DFT-HSE06 gives P$_{\mathrm{N}}$-Ca$_{\mathrm{Ga}}$ in GaN (gallium(III) nitride) (remark: Ca_Ga–P_N can rearrange into a lower defect) an association energy (Ca$_{\mathrm{Ga}}^{0}$ + P$_{\mathrm{N}}^{+}$ ⇌ (Ca$_{\mathrm{Ga}}$-P$_{\mathrm{N}}$)$^{+}$, positive if bound) of 0.99 eV, an association energy (Ca$_{\mathrm{Ga}}^{0}$ + P$_{\mathrm{N}}^{0}$ ⇌ (Ca$_{\mathrm{Ga}}$-P$_{\mathrm{N}}$)$^{0}$, positive if bound) of 0.12 eV and an association energy (Ca$_{\mathrm{Ga}}^{-}$ + P$_{\mathrm{N}}^{0}$ ⇌ (Ca$_{\mathrm{Ga}}$-P$_{\mathrm{N}}$)$^{-}$, positive if bound) of -0.50 eV.
DFT-r2SCAN gives Ca6InGa (space group I4/mmm) a B$_0$ of 25 GPa.
DFT-r2SCAN gives orthorhombic Bi$_2$CuSbS$_5$ (space group Cmc2$_1$, No. 36) an electron effective mass of 0.46 m0.
r²SCAN+U gives La2NiMnO6 (space group P-62c) a calculated density of 6.75 g/cm3 and an energy relative to the most stable decomposition products of 61 meV per atom.
DFT-r2SCAN predicts that rhombohedral Mn$_2$NiCuSb$_2$ (space group R3m, No. 160) has a partial DOS of Mn 3d states at E$_F$ per eV and Mn atom of 0.063, a partial DOS of Ni 3d states at E$_F$ per eV and Ni atom of 0.14, a partial DOS of Cu 3d states at E$_F$ per eV and Cu atom of 0.035, a partial DOS of Sb 5s states at E$_F$ per eV and Sb atom of 0.015 and a partial DOS of Sb 5p states at E$_F$ per eV and Sb atom of 0.25.
DFT-r2SCAN gives monoclinic Cu$_2$ZnSiSe$_2$S$_2$ (space group C2, No. 5) a frequency of the strongest Raman-active phonon of 310 1/cm, an area fraction of the most intense Raman line in per cent of 26, a scattering efficiency of the strongest Raman line of 1900 ×10⁻⁹ per cm per sr, a Raman efficiency summed over all modes of 7500 ×10⁻⁹ per cm per sr and a mean ε$_∞$ of 7.48.
r²SCAN+rVV10 predicts that Gd(SH)2Br (space group P21/m) has an in-plane hole mass of 0.91 m0, an effective hole mass for density of states calculations of 1.2 m0, an effective density of states at the valence band edge at 300 K of 3.3e+19 per cm³, a ΔE to next VB (same spin) of 0.16 eV and an absolute energy difference between the majority- and minority-spin VBMs of 0.06 eV.
r²SCAN with HSE06 band edges gives an Al$_{\mathrm{i}}$ center in orthorhombic SrAl$_2$S$_4$ (strontium thioaluminate) (space group Fddd, No. 70) an ε(2+/3+) − E$_v$ of 1.62 eV, an E$_c$ − ε(2+/3+) of 3.19 eV, an ε(+/2+) − E$_v$ of 1.70 eV, an E$_c$ − ε(+/2+) of 3.12 eV, an ε(−/+) − E$_v$ of 3.28 eV and an E$_c$ − ε(−/+) of 1.54 eV.
r²SCAN+rVV10 predicts that trigonal Cs$_4$Au$_6$Se$_5$ (space group P31m, No. 157) has an energy above hull (E$_{hull}$) of 3 meV per atom, a cohesive energy of 3.34 eV atom⁻¹, a calculated density of 6.97 g/cm3 and a heat of formation with spin-orbit effects included of -0.684 eV atom⁻¹.
DFT-r2SCAN predicts that tetragonal Mg$_2$SnGeP$_4$ (space group I$\bar{4}$, No. 82) has a valence band edge slope dE_v/dT at 300 K with fixed lattice parameters of 0.19 meV/K, a fixed-lattice zero-point renormalisation of the valence band edge of 37 meV and a VBM renormalization at 300 K without thermal expansion of 76 meV.
DFT-r2SCAN predicts that monoclinic Pr$_3$GeO$_5$(PO$_4$) (space group P2$_1$/c, No. 14) has a m$_e$* (DOS) of 0.83 m0, a conduction band effective density of states N$_c$ at 300 K of 1.9e+19 per cm³, an energy difference between the first and second conduction bands of 0.02 eV, a hole effective mass m$_p$* of 9.8 m0, an effective hole mass for density of states calculations of 9.5 m0 and an effective density of states at the valence band edge at 300 K of 7.3e+20 per cm³.
DFT-r2SCAN predicts that orthorhombic GdCoOs (space group Imma, No. 74) has a DOS(E$_F$) (with SOC) of 0.54 per eV per atom.